DFT results

monoclinic N2 O3 Ti3 in #8 was studied in r²SCAN, where its elastic constant (C44) equals 120 GPa, its elastic constant (C55) equals 84.3 GPa, its elastic constant (C66) equals 55.2 GPa, its elastic constant (C15) equals 7.7 GPa, its elastic constant (C25) equals -3.1 GPa and its elastic constant (C35) equals -3.4 GPa.
RbCa(NH2)3 in C2/c was studied in r²SCAN, where its energy above hull equals 0.0 meV/atom, its cohesive energy equals 3.42 eV/atom and its density equals 2.23 g/cm³.
Holes in monoclinic K3 Si1 Te3 in #12 was studied in HSE06 + SOC, where its Seebeck coefficient at 900 K (doping 1e+18 per cm³) equals 672 μV/K, its Seebeck coefficient at 900 K (doping 1e+19 per cm³) equals 474 μV/K, its Seebeck coefficient at 900 K (doping 1e+20 per cm³) equals 280 μV/K and its Seebeck coefficient at 900 K (doping 1e+21 per cm³) equals 108 μV/K.
Within r²SCAN, trigonal Ba1 K4 P6 Zn6 in #149 is found to have a density of 3.37 g/cm³, an energy above competing phases of 61 meV/atom and a cohesive energy of 2.64 eV/atom.
Within r²SCAN, tetragonal As1 Zr2 in #139 is found to have a plasma frequency of 3.87 eV, a rms Fermi velocity of 4.29 ×10⁵ m/s, a resistivity times mean free path of 15.5 ×10⁻¹⁶ Ω m², a lowest plasma frequency of 2.81 eV, a highest plasma frequency of 4.31 eV and a resistivity times mean free path along best axis of 13.0 ×10⁻¹⁶ Ω m².
monoclinic Cs3 S6 Th2 Y1 in #12 was studied in HSE06, where its computed band gap equals 0.00 eV.
cubic Al1 O2 Tl1 in #227 was studied in r²SCAN, where its distance to the next valence band equals 0.00 eV.
Within PET-MAD-S 1.6 (machine-learned potential), a Re dopant on an Ir site in A15 Ti3Ir in #223 (substituted fraction x = 1/8) is found to have a substitution energy of 1.83 eV.
Within HSE06, Ga6N5Sb in Pm is found to have a density of states within about 0.4 eV of the Fermi level of 0.085 states/eV per atom.
ZrNi2Cu in I4/mmm was studied in r²SCAN, where its density of states within about 0.4 eV of the Fermi level equals 0.414 states/eV per atom.
Within PBEsol, hexagonal Cu7 Rh1 in #187 (under an applied pressure of 2.5 GPa) is found to have a volume of 12.8 Å³/atom.
Within r2SCAN+rVV10, monoclinic F8 Ge2 Si1 in #12 is found to have a field gradient Vzz (Ge) of -18.9 ×10²¹ V/m², a field gradient's asymmetry (Ge) of 0.09, a quadrupole coupling size (Ge) of 89.7 MHz, a highest NQR line (Ge) of 14.9 MHz, a field gradient Vzz (Si) of -0.58 ×10²¹ V/m² and a field gradient's asymmetry (Si) of 0.15.